AlSb was studied in r2SCAN+rVV10 with HSE06 band edges, where its n type limit below conduction band equals 0.00 eV. Within r2SCAN+rVV10 with HSE06 band edges, orthorhombic PdS2 is found to have a n type limit below conduction band of -0.10 eV.